AlPt₄La₂Ge₃ (space group P-4m2) | DFT-r2SCAN | distance to the convex hull 19 meV per atom | cohesive energy per atom 5.67 eV/atom | D(E_F) 0.52 per eV per atom | bare electronic specific heat coefficient γ 12.4 mJ/(mol K²) | mass per unit volume 11.14 g/cc | energy of formation including the spin-orbit interaction -1.071 eV/atom
W₅Ge₃ (space group I4/mcm) | DFT-r2SCAN | isochoric molar heat capacity at 50 K 65.6 J/(mol K) | isochoric molar heat capacity at 100 K 132.8 J/(mol K) | isochoric molar heat capacity at 200 K 176.8 J/(mol K) | isochoric molar heat capacity at 298 K 188.8 J/(mol K) | isochoric molar heat capacity at 600 K 196.8 J/(mol K) | isochoric molar heat capacity at 1000 K 198.4 J/(mol K)
Mg3ZrPd12 (space group P4/mmm) | DFT-r2SCAN | distance to the convex hull 12 meV per atom | cohesive energy per atom 4.32 eV/atom | D(E_F) 0.81 per eV per atom | bare electronic specific heat coefficient γ 30.6 mJ/(mol K²) | mass per unit volume 9.70 g/cc
CaK₈Te₆ (space group I-42m) | r2SCAN+rVV10 | distance to the convex hull 11 meV per atom | cohesive energy per atom 2.90 eV/atom | D(E_F) 0.28 per eV per atom | bare electronic specific heat coefficient γ 9.8 mJ/(mol K²) | mass per unit volume 3.40 g/cc | energy of formation including the spin-orbit interaction -1.249 eV/atom
Hf₀.₅₅Mg₀.₄La₀.₀₅O₁.₅₇₅ glass | r2SCAN+rVV10 (remark: a learned potential made the glass) | vibrational entropy S_vib at 300 K 2.36 k_B per atom | ZPVE 67.7 meV per atom
SnZn₃Rh₄ (space group P4/mmm) | r2SCAN, harmonic | vibrational contribution to the entropy at 298 K using the r²SCAN functional 261.6 J/(mol K) | r2SCAN maximum zone-center phonon frequency without the nonanalytic correction 247 cm⁻¹ | frequency of the most unstable phonon mode from r2SCAN (negative, or 0 if all modes are stable) 0 cm⁻¹ | lowest zone-centre optical mode frequency calculated with r2SCAN (negative if imaginary) 96 cm⁻¹ | r2SCAN phonon frequency averaged over all modes 165 cm⁻¹ | ZPVE (r²SCAN) 30.6 meV per atom
BaIn6Sn (space group P4/mmm) | DFT-r2SCAN | distance to the convex hull 28 meV per atom | cohesive energy per atom 2.76 eV/atom | D(E_F) 0.39 per eV per atom | bare electronic specific heat coefficient γ 7.36 mJ/(mol K²) | mass per unit volume 6.48 g/cc | energy of formation including the spin-orbit interaction -0.300 eV/atom
D019 GaFe₃, ε_biax = +3% in the (0001) plane, all other strains zero | PBEsol+DMFT | linear specific heat coefficient γ 106.04 mJ/(mol K²)
Ni6Zn2C (space group Fm-3m) | PBEsol+DMFT | linear specific heat coefficient γ 3.393 mJ/(mol K²)
tarbuttite (zinc hydroxide phosphate) (Zn2(PO4)(OH)) | DFT-r2SCAN | isochoric molar heat capacity at 50 K 23.4 J/(mol K) | isochoric molar heat capacity at 100 K 61.2 J/(mol K) | isochoric molar heat capacity at 200 K 113.4 J/(mol K) | isochoric molar heat capacity at 298 K 145.8 J/(mol K) | isochoric molar heat capacity at 600 K 189.9 J/(mol K) | isochoric molar heat capacity at 1000 K 207.0 J/(mol K)
SnPd₆Sb (space group P4/mmm) | DFT-r2SCAN | distance to the convex hull 31 meV per atom | cohesive energy per atom 4.23 eV/atom | D(E_F) 0.45 per eV per atom | bare electronic specific heat coefficient γ 8.56 mJ/(mol K²) | mass per unit volume 11.32 g/cc | energy of formation including the spin-orbit interaction -0.426 eV/atom
MoVNb₂ (space group F-43m) | PET-OMAD-S (machine-learned potential) | lowest q = 0 optical phonon frequency ν_opt (minus sign if imaginary) 167.3 cm⁻¹ | mean linear thermal expansivity at 300 K 7.785 ×10⁻⁶ K⁻¹ | mode-averaged Grüneisen parameter at T = 300 K 1.650 | heat capacity at 300 K under constant pressure 95.08 J/(mol K) | entropy (298.15 K) 127.32 J/(mol K)
Sn₅Ba₃ (space group Fdd2) | DFT-r2SCAN | distance to the convex hull 56 meV per atom | cohesive energy per atom 3.48 eV/atom | D(E_F) 0.31 per eV per atom | bare electronic specific heat coefficient γ 5.84 mJ/(mol K²) | mass per unit volume 5.50 g/cc | energy of formation including the spin-orbit interaction -0.682 eV/atom
Co4Ni5 (space group I4/mmm), (100) surface, 3.7 Å film | PBEsol+DMFT | linear specific heat coefficient γ 315.54 mJ/(mol K²)
silicon-hydrogen glass (50 at.% Si and 50 at.% H, 2.073 g/cc) | r2SCAN+rVV10 (remark: a learned potential made the glass) | vibrational entropy S_vib at 300 K 1.59 k_B per atom | ZPVE 139 meV per atom
MnCuBaSe₃ (space group P2₁/m) | DFT-r2SCAN | distance to the convex hull 57 meV per atom | cohesive energy per atom 3.93 eV/atom | D(E_F) 0.37 per eV per atom | bare electronic specific heat coefficient γ 5.28 mJ/(mol K²) | mass per unit volume 5.64 g/cc
farringtonite-type cobaltous phosphate (Co3(PO4)2) | r2SCAN+U | 50 K vibrational entropy 14 J/(mol K) | 100 K vibrational entropy 56 J/(mol K) | 200 K vibrational entropy 147 J/(mol K) | 298 K vibrational entropy 225 J/(mol K) | 600 K vibrational entropy 403 J/(mol K) | 1000 K vibrational entropy 554 J/(mol K)
scheelite-type yttrium vanadate (YVO4) | DFT-PBEsol | lowest q = 0 optical phonon frequency ν_opt (minus sign if imaginary) 148.7 cm⁻¹ | mean linear thermal expansivity at 300 K 6.511 ×10⁻⁶ K⁻¹ | mode-averaged Grüneisen parameter at T = 300 K 1.127 | heat capacity at 300 K under constant pressure 112.26 J/(mol K) | entropy (298.15 K) 109.38 J/(mol K) [experimental value: YVO4 (I41/amd): linear thermal expansion coefficient 7.3 10⁻⁶/K; YVO4 (zircon, I41/amd): heat capacity 115 J/(mol K) (298 K)]
Th₃B₂N₃ (space group Cmmm) | DFT-r2SCAN | distance to the convex hull 21 meV per atom | cohesive energy per atom 6.99 eV/atom | D(E_F) 0.32 per eV per atom | bare electronic specific heat coefficient γ 6.08 mJ/(mol K²) | mass per unit volume 10.88 g/cc | energy of formation including the spin-orbit interaction -1.413 eV/atom
Al₂Cu₂PdNiTi₂ (space group P-4m2) | DFT-r2SCAN | distance to the convex hull 1 meV per atom | cohesive energy per atom 4.67 eV/atom | D(E_F) 0.44 per eV per atom | bare electronic specific heat coefficient γ 8.32 mJ/(mol K²) | mass per unit volume 6.76 g/cc
FeZnCa₂O₆ (space group R-3) | r2SCAN+U | distance to the convex hull 119 meV per atom | D(E_F) 0.41 per eV per atom | bare electronic specific heat coefficient γ 9.6 mJ/(mol K²) | mass per unit volume 4.56 g/cc
Al₂AgY₆ (space group Immm) | DFT-r2SCAN | distance to the convex hull 41 meV per atom | cohesive energy per atom 4.12 eV/atom | D(E_F) 0.60 per eV per atom | bare electronic specific heat coefficient γ 12.69 mJ/(mol K²) | mass per unit volume 4.60 g/cc
AlTiB₄ (space group P6/mmm) | PBEsol+DMFT | linear specific heat coefficient γ 3.066 mJ/(mol K²)
GaBa₂GeAs (space group P2₁/m) | r2SCAN+rVV10 | distance to the convex hull 87 meV per atom | cohesive energy per atom 3.79 eV/atom | D(E_F) 0.02 per eV per atom | bare electronic specific heat coefficient γ 0.30 mJ/(mol K²) | mass per unit volume 4.93 g/cc
GaRhCu₂ (space group P4/mmm) | DFT-r2SCAN | distance to the convex hull 33 meV per atom | cohesive energy per atom 4.35 eV/atom | D(E_F) 0.20 per eV per atom | bare electronic specific heat coefficient γ 1.92 mJ/(mol K²) | mass per unit volume 9.84 g/cc
SiLaZrOxNy glass (Si:La:Zr = 67:20:13, O:N = 65:35) | r2SCAN+rVV10 (remark: a learned potential made the glass) | vibrational entropy S_vib at 300 K 1.90 k_B per atom | ZPVE 92.0 meV per atom
Al₉Fe₃Y (space group C2/m) | PBEsol+DMFT at 600 K with a fixed double counting | share of the density of states projected onto magnetic ions at the poorer gap edge in dynamical mean-field theory (0 if there is no gap or a wide band sets it) 0.00 % | electronic heat capacity coefficient by DMFT 84.1 mJ/(mol K²)
PdAl₂:Zn (3 Zn_Pd per 7 Pd sites) | DFT-r2SCAN | relative volume of formation 10.6 % | Δ_fH -0.393 eV/atom | energy with respect to the most stable combination of other phases -0.0059 eV/atom
Mg₄CdZnTi₂ (space group P4/mmm), SL with (m, n) = (1, 1) | PBEsol+DMFT (remark: not the ground state) | linear specific heat coefficient γ 36.512 mJ/(mol K²)
Ni₂Zr₂Ca (space group I4/mmm) | PBEsol+DMFT | linear specific heat coefficient γ 6.110 mJ/(mol K²)
Zr₈C₃P₂N₃ (space group P-3m1) | DFT-r2SCAN | distance to the convex hull 93 meV per atom | cohesive energy per atom 7.04 eV/atom | D(E_F) 0.21 per eV per atom | bare electronic specific heat coefficient γ 8.0 mJ/(mol K²) | mass per unit volume 6.45 g/cc
Ga₃Pt₄MgCa₂ (space group P-4m2) | DFT-r2SCAN | distance to the convex hull 3 meV per atom | cohesive energy per atom 4.67 eV/atom | D(E_F) 0.35 per eV per atom | bare electronic specific heat coefficient γ 8.3 mJ/(mol K²) | mass per unit volume 9.65 g/cc | energy of formation including the spin-orbit interaction -0.926 eV/atom